We ran r2SCAN+rVV10 with HSE06 band edges on CdCN2(11-20)/Cu2ZnSiS4(010) and found that its valence offset (film less substrate) is -0.57 eV and its conduction offset (film less substrate) is 0.33 eV.
We ran r2SCAN+rVV10 with HSE06 band edges on P63mc ZnO(11-20) on Pnma LaYO3(110) and found that its valence offset (film less substrate) is -0.0650 eV and its conduction offset (film less substrate) is -3.90 eV.
When ErAuSn(110)/CuGaSe2(110) is calculated with r2SCAN+rVV10 with HSE06 band edges (remark: 4f levels left out), the valence offset (film less substrate) is 0.993 eV and the conduction offset (film less substrate) is -0.344 eV.
We ran r2SCAN+rVV10 with HSE06 band edges on PbF4(001)/YF3(010) and found that its valence offset (film less substrate) is -1.46 eV and its conduction offset (film less substrate) is -8.02 eV.
When P-421m BaS3(100) on R-3c Al2O3(0001) is calculated with r2SCAN+rVV10 with HSE06 band edges, the valence offset (film less substrate) is 3.76 eV and the conduction offset (film less substrate) is -1.99 eV.
We ran r2SCAN+rVV10 with HSE06 band edges on trigonal La2O3(01-11)/ZrSe3(001) and found that its valence offset (film less substrate) is -0.40 eV and its conduction offset (film less substrate) is 3.92 eV.
When P-3m1 La2O3(0001) on P63/m Ca5P3O12F(11-20) is calculated with r2SCAN+rVV10 with HSE06 band edges, the valence offset (film less substrate) is 1.71 eV and the conduction offset (film less substrate) is -0.56 eV.
We ran r2SCAN+rVV10 with HSE06 band edges on Au2O3(010)/OsP2(001) and found that its valence offset (film less substrate) is -1.09 eV and its conduction offset (film less substrate) is 0.0302 eV.
When P21/c Ag2SiS3(001) on I4/mmm Ba2SnO4(001) is calculated with r2SCAN+rVV10 with HSE06 band edges, the valence offset (film less substrate) is 0.24 eV and the conduction offset (film less substrate) is -1.67 eV.
We ran r2SCAN+rVV10 with HSE06 band edges on Dy2O3(110)/InGaSb2(112) [zincblende (110)] (remark: 4f levels left out) and found that its valence offset (film less substrate) is -2.79 eV and its conduction offset (film less substrate) is 2.59 eV.
When SrTe(100)/Cu2ZnSnS4(100) is calculated with r2SCAN+rVV10 with HSE06 band edges, the valence offset (film less substrate) is -0.427 eV and the conduction offset (film less substrate) is 0.442 eV.
When GaP(110)/Ca3SnO(110) is calculated with r2SCAN+rVV10 with HSE06 band edges, the valence offset (film less substrate) is -1.84 eV and the conduction offset (film less substrate) is 0.13 eV.
We ran r2SCAN+rVV10 with HSE06 band edges on SiS2(010)/CsF(100) and found that its valence offset (film less substrate) is 0.0125 eV and its conduction offset (film less substrate) is -3.46 eV.
We ran r2SCAN+rVV10 with HSE06 band edges on ZnSe(100)/Cu2CdGeSe4(001) and found that its valence offset (film less substrate) is 0.0128 eV and its conduction offset (film less substrate) is 1.53 eV.
When NaF(100)/Rb2O(110) is calculated with r2SCAN+rVV10 with HSE06 band edges, the valence offset (film less substrate) is -4.69 eV and the conduction offset (film less substrate) is 1.40 eV.
When SrTiO3(100)/PbSe(100) is calculated with r2SCAN+rVV10 with HSE06 band edges, the valence offset (film less substrate) is -2.67 eV.
When cubic C(110)/TbNiSb(110) is calculated with r2SCAN+rVV10 with HSE06 band edges (remark: 4f levels left out), the valence offset (film less substrate) is -1.11 eV and the conduction offset (film less substrate) is 3.75 eV.
When P4/nmm LaOF(100) on Fd-3m Ge(100), fit 4 is calculated with r2SCAN+rVV10 with HSE06 band edges, the valence offset (film less substrate) is -3.74 eV and the conduction offset (film less substrate) is 1.98 eV.
We ran r2SCAN+rVV10 with HSE06 band edges on Bi2O2Se(103)/AgSbF6(110) and found that its valence offset (film less substrate) is 1.65 eV.
We ran r2SCAN+rVV10 with HSE06 band edges on Al6Ge5(11-20)/Si(111) and found that its valence offset (film less substrate) is 0.290 eV.
We ran r2SCAN+rVV10 with dielectric-dependent hybrid r2SCAN band edges on P-4m2 Si3Ge(112) [diamond structure (110)] on F-43m ZnSe(110) (remark: not checked against measurements) and found that its valence offset (film less substrate) is 1.32 eV and its conduction offset (film less substrate) is -0.62 eV.
We ran r2SCAN+rVV10 with HSE06 band edges on ZrS2(0001)/hexagonal MoTe2(0001) and found that its valence offset (film less substrate) is -0.76 eV and its conduction offset (film less substrate) is -0.30 eV.
We ran r2SCAN+rVV10 with HSE06 band edges on rhombohedral Al2O3(01-12)/GeF2(101) and found that its valence offset (film less substrate) is -0.46 eV and its conduction offset (film less substrate) is 2.60 eV.
When rhombohedral LaAlO3(0001)/Si2N2O(110) is calculated with r2SCAN+rVV10 with HSE06 band edges, the valence offset (film less substrate) is -1.93 eV and the conduction offset (film less substrate) is -3.34 eV.